Calculated properties

We ran r2SCAN+rVV10 on Cmcm TaB(001) on P63/mmc MoSe2(0001) and found that its shortest distance across is 2.63 Å and its interface dipole is -0.73 eV.
When the monoclinic NbAs$_2$(10$\bar{1}$)/orthorhombic YAlO$_3$(110) interface is calculated with r2SCAN+rVV10, the shortest distance across is 1.94 Å and the interface dipole is 1.23 eV.
We ran r2SCAN+rVV10 on the fcc Ag(111)/tetragonal Ba$_2$PbO$_4$(110) interface, fit 3 and found that its shortest distance across is 2.22 Å and its interface dipole is 0.184 eV.
We ran r2SCAN+rVV10 on the hexagonal WN(0001)/ferroelectric orthorhombic ZrO$_2$(210) interface and found that its shortest distance across is 1.97 Å and its interface dipole is 1.46 eV.
We ran r2SCAN+rVV10 on the delafossite PtCoO$_2$(01$\bar{1}$2)/chalcopyrite AgGaTe$_2$(101) interface and found that its shortest distance across is 1.97 Å and its interface dipole is 0.27 eV.
When the tetragonal Ti$_5$Te$_4$(110)/rock-salt NaI(100) interface is calculated with r2SCAN+rVV10, the shortest distance across is 3.26 Å and the interface dipole is 0.263 eV.
We ran r2SCAN+rVV10 on Fm-3m Al(111) on I41md TaAs(001), fit 3 and found that its shortest distance across is 2.65 Å and its contact potential is -0.344 eV.
When the orthorhombic PtGe(011)/monoclinic Nb$_2$O$_5$(100) interface is calculated with r2SCAN+rVV10, the shortest distance across is 1.85 Å and the interface dipole is -0.07 eV.
When the rock-salt ThP(100)/hexagonal Li$_3$As(10$\bar{1}$1) interface is calculated with r2SCAN+rVV10, the shortest distance across is 2.51 Å and the interface dipole is 0.88 eV.
We ran r2SCAN+rVV10 on the hexagonal YGa$_2$(10$\bar{1}$1)/cubic InSb(110) interface and found that its shortest distance across is 2.67 Å and its interface dipole is 0.04 eV.
We ran r2SCAN+rVV10 on the tetragonal ZrH$_2$(101)/tetragonal CuGaSe$_2$(101) interface and found that its shortest distance across is 2.40 Å and its interface dipole is -1.02 eV.
When P4/mmm Ba2Nb5O9(001) on R-3m GaGeTe(0001) is calculated with r2SCAN+rVV10, the shortest distance across is 3.43 Å and the interface dipole is -1.76 eV.
We ran r2SCAN+rVV10 on the fcc Pt(110)/tetragonal BaTiO$_3$(110) interface, fit 2 and found that its shortest distance across is 1.99 Å and its interface dipole is 1.07 eV.
When the fcc Au(110)/hexagonal YCuO$_2$(11$\bar{2}$2) interface, fit 3 is calculated with r2SCAN+rVV10, the shortest distance across is 2.18 Å and the interface dipole is 1.67 eV.
We ran r2SCAN+rVV10 on P6/mmm SrAg5(0001) on I-42m Ag2ZnSnS4(103) and found that its shortest distance across is 2.47 Å and its interface dipole is -1.35 eV.
We ran r2SCAN+rVV10 on the tetragonal Ta$_3$B$_2$(111)/tetragonal MnO$_2$(100) interface and found that its shortest distance across is 1.92 Å and its interface dipole is -2.72 eV.